DFT results

Within HSE06, Si10C9 [C222] is found to have a calculated Eg^dir of 2.43 eV.